Q: What does r2SCAN+rVV10 give for Cs4HF3 in Pm-3m, no. 221?
A: The average atomic basin volume of cesium from Bader analysis is 36.5 Å^3, the average atomic basin volume of hydrogen from Bader analysis is 15.9 Å^3 and the average atomic basin volume of fluorine from Bader analysis is 18.0 Å^3.